[r2SCAN+rVV10] Os(0001) on LiTaO3(10−10) (lithium niobate structure) (remark: this method failed a lab check: a work of adhesion's change between two substrates): reversible work per unit area to separate the interface into two free surfaces = 1.38 J m-2, work of adhesion (capped at twice the metal surface energy) = 1.38 J m-2, contact angle = 128 degrees
[r2SCAN+rVV10] Fm-3m CaF2(111) on C2/c BiVO4(110): work per unit area to separate the interface into two free surfaces = 0.41 J m-2, closest atomic contact across the interface = 2.40 Å, interface dipole barrier = 0.22 eV
[r2SCAN+rVV10] BaZnOS (010) on a BaSnO3 (110) substrate, coincidence cell 4: work per unit area to separate the interface into two free surfaces = 0.712 J m-2, closest atomic contact across the interface = 1.97 Å, interface dipole barrier = -0.251 eV
[r2SCAN+rVV10] P42/mnm MnF2(100) on Fd-3m Ge(110): work per unit area to separate the interface into two free surfaces = 0.602 J m-2, closest atomic contact across the interface = 1.94 Å, interface dipole barrier = -0.205 eV
[r2SCAN+rVV10] TaSi2 (10-10) on an AlP (110) substrate (remark: this method failed a lab check: work of separation): work per unit area to separate the interface into two free surfaces = 1.94 J m-2
[r2SCAN+rVV10] ZrRh3 (111) on a Ta2O5 (100) substrate (remark: this method failed a lab check: work of separation): work per unit area to separate the interface into two free surfaces = 1.92 J m-2
[r2SCAN+rVV10] NdN (100) on an orthorhombic perovskite BaTiO3 (100) substrate: work per unit area to separate the interface into two free surfaces = 1.46 J m-2, closest atomic contact across the interface = 1.88 Å, interface dipole barrier = -1.97 eV
[r2SCAN+rVV10] Pb(111) on Sc2Si2O7(110) (thortveitite structure) (remark: this method failed a lab check: a work of adhesion's change between two substrates): reversible work per unit area to separate the interface into two free surfaces = 0.36 J m-2, work of adhesion (capped at twice the metal surface energy) = 0.36 J m-2, contact angle = 103 degrees
[r2SCAN+rVV10] Ni3Sn4 (20-1) on a Pt2Ge3 (100) substrate: work per unit area to separate the interface into two free surfaces = 2.20 J m-2, closest atomic contact across the interface = 2.39 Å, work function difference (Ni3Sn4 minus Pt2Ge3) = -0.154 eV
[r2SCAN+rVV10] Pt2Si3 (10-10) on a BaNb4O6 (100) substrate: work per unit area to separate the interface into two free surfaces = 2.28 J m-2, closest atomic contact across the interface = 1.73 Å, work function difference (Pt2Si3 minus BaNb4O6) = 1.64 eV
[r2SCAN+rVV10] Ta2Si (101) on a NiB (111) substrate: work per unit area to separate the interface into two free surfaces = 4.28 J m-2, closest atomic contact across the interface = 2.05 Å, work function difference (Ta2Si minus NiB) = -1.31 eV
[r2SCAN+rVV10] TaS2 (0001) on a Ni3C (11-23) substrate: work per unit area to separate the interface into two free surfaces = 1.72 J m-2, closest atomic contact across the interface = 2.11 Å, work function difference (TaS2 minus Ni3C) = 0.941 eV
[r2SCAN+rVV10] Cs2PtC2 (11-20) on a FeP2 (010) substrate: work per unit area to separate the interface into two free surfaces = 0.682 J m-2, closest atomic contact across the interface = 2.34 Å, interface dipole barrier = -2.81 eV
[r2SCAN+rVV10] hexagonal MoTe2 (0001) on a Be2C (111) substrate: work per unit area to separate the interface into two free surfaces = 0.410 J m-2, closest atomic contact across the interface = 3.18 Å, interface dipole barrier = 0.596 eV
[r2SCAN+rVV10] P-3m1 HfSe2(0001) on R-3m RbLaS2(0001): work per unit area to separate the interface into two free surfaces = 0.26 J m-2, closest atomic contact across the interface = 3.35 Å, interface dipole barrier = 2.67 eV
[r2SCAN+rVV10] I4/mmm ZrAl3(001) on P63/mmc Ti(10-11): work per unit area to separate the interface into two free surfaces = 4.33 J m-2, closest atomic contact across the interface = 2.69 Å, work function difference (ZrAl3 minus Ti) = 0.154 eV
[r2SCAN+rVV10] ZrN (100) on a Sb2Te (0001) substrate, coincidence cell 2: work per unit area to separate the interface into two free surfaces = 0.992 J m-2, closest atomic contact across the interface = 2.99 Å, work function difference (ZrN minus Sb2Te) = -2.19 eV
[r2SCAN+rVV10] AlN (10-10) on a monoclinic BiVO4 (110) substrate, coincidence cell 3: work per unit area to separate the interface into two free surfaces = 1.64 J m-2, closest atomic contact across the interface = 1.81 Å, interface dipole barrier = 0.632 eV
[r2SCAN+rVV10] Im-3m Ta(110) on I4/mmm La2BiO2(103): work per unit area to separate the interface into two free surfaces = 2.14 J m-2, closest atomic contact across the interface = 2.00 Å, work function difference (Ta minus La2BiO2) = 1.48 eV
[r2SCAN+rVV10] Fm-3m PbSe(100) on Fm-3m RbH(100): work per unit area to separate the interface into two free surfaces = 0.473 J m-2, closest atomic contact across the interface = 2.94 Å, interface dipole barrier = 2.17 eV
[r2SCAN+rVV10] In (101) on a TiAl (101) substrate: work per unit area to separate the interface into two free surfaces = 2.09 J m-2, closest atomic contact across the interface = 2.73 Å, work function difference (In minus TiAl) = -0.42 eV
[r2SCAN+rVV10] Hf (0001) on an Ag2O (110) substrate (remark: this method failed a lab check: work of separation): work per unit area to separate the interface into two free surfaces = 6.26 J m-2
[r2SCAN+rVV10] Fm-3m HgF2(110) on F-43m GaP(110): work per unit area to separate the interface into two free surfaces = 2.05 J m-2, closest atomic contact across the interface = 1.84 Å
[r2SCAN+rVV10] I4/mmm Gd2BiO2(001) on P213 RuSi(110) (remark: this method failed a lab check: work of separation): work per unit area to separate the interface into two free surfaces = 2.85 J m-2
[r2SCAN+rVV10] TiAl(101) on Zr-ended SrZrO3(101) (orthorhombic perovskite structure) (remark: this method failed a lab check: a work of adhesion's change between two substrates): reversible work per unit area to separate the interface into two free surfaces = 1.62 J m-2, work of adhesion (capped at twice the metal surface energy) = 1.62 J m-2, contact angle = 102 degrees
[r2SCAN+rVV10] Mo5Si3 (101) on a Sr3P2O8 (0001) substrate (remark: this method failed a lab check: work of separation): work per unit area to separate the interface into two free surfaces = 1.12 J m-2
[r2SCAN+rVV10] Fm-3m MgO(100) on I-42d MgGeP2(101): work per unit area to separate the interface into two free surfaces = 0.70 J m-2, closest atomic contact across the interface = 2.01 Å, interface dipole barrier = -1.36 eV
[r2SCAN+rVV10] AgInS2 (103) on an AgGaSe2 (103) substrate, coincidence cell 4: reversible work per unit area to separate the interface into two free surfaces = 1.37 J m-2, minimum atom–atom separation across the interface = 2.29 Å, interface dipole potential step = 0.48 eV
[r2SCAN+rVV10] I222 Ag2BaSnSe4(001) on Pna21 MgSiN2(010): work per unit area to separate the interface into two free surfaces = 0.99 J m-2, closest atomic contact across the interface = 2.10 Å, interface dipole barrier = 0.00 eV
[r2SCAN+rVV10] HfSiO4 (110) on a TiO2 (100) [P42/mnm] substrate, coincidence cell 2: work per unit area to separate the interface into two free surfaces = 2.04 J m-2, closest atomic contact across the interface = 1.94 Å, interface dipole barrier = 0.299 eV
[r2SCAN+rVV10] Fd-3m LaRh2(110) on Fm-3m TiC(100): work per unit area to separate the interface into two free surfaces = 2.93 J m-2, closest atomic contact across the interface = 1.96 Å, work function difference (LaRh2 minus TiC) = -0.698 eV
[r2SCAN+rVV10] Li3TaO4 (001) on a SmSF (001) substrate: work per unit area to separate the interface into two free surfaces = 0.81 J m-2, closest atomic contact across the interface = 2.22 Å, interface dipole barrier = -1.20 eV